{"compound": "Ni3(AsO4)2", "space_group": "Cmce", "system": "at 300 K", "method": "r2SCAN+U", "frequency at 50% cumulative lattice thermal conductivity for 100 nm grains [1/cm]": 98, "frequency at 90% cumulative lattice thermal conductivity for 100 nm grains [1/cm]": 209}
{"compound": "CdP₂O₆", "space_group": "No. 15", "method": "DFT-r2SCAN", "average net Bader charge per Cd atom [e]": 1.49, "average net Bader charge per P atom [e]": 3.88, "average net Bader charge per O atom [e]": -1.54}
{"compound": "Ba₂GaSbO₆", "space_group": "No. 225", "system": "(111) surface plane", "method": "DFT-r2SCAN", "specific surface energy [J m-2]": 1.30}
{"compound": "ScFe₂NiC", "space_group": "No. 123", "method": "DFT-r2SCAN", "elastic stiffness C11 [GPa]": 308, "elastic stiffness C12 [GPa]": 83.3, "elastic stiffness C13 [GPa]": 82.8, "elastic stiffness C33 [GPa]": 290, "elastic stiffness C44 [GPa]": 49.6, "elastic stiffness C66 [GPa]": 54.8}
{"compound": "CdZn3Se4", "space_group": "P-43m", "system": "Se 3d5/2 core level", "method": "DFT-HSE06", "electron binding energy with the valence band edge E_v taken as zero [eV]": 52.47}
{"compound": "C₁₂H₁₄Cl₂O₄", "space_group": "No. 15", "method": "DFT-HSE06", "theoretical bandgap [eV]": 2.47}
{"compound": "Rb₂AgInAs₂", "space_group": "No. 72", "method": "r2SCAN+rVV10", "electron effective mass for density of states calculations [m_0]": 0.12, "conduction band effective density of states N_c at 300 K [cm⁻³]": 9.9e+17, "splitting between the lowest and second-lowest conduction bands [eV]": 0.20, "hole eff. mass [m_0]": 0.69, "valence band DOS mass [m_0]": 1.8, "valence-band effective DOS at 300 K [cm⁻³]": 6e+19}
{"compound": "Ta₄Nb₅In", "space_group": "No. 123", "method": "DFT-r2SCAN", "absorption cross section per unit volume of a small sphere in water from 400 to 700 nm [μm²/μm³]": 15, "absorption cross section per unit volume of a small sphere in water from 700 to 1350 nm [μm²/μm³]": 4.2}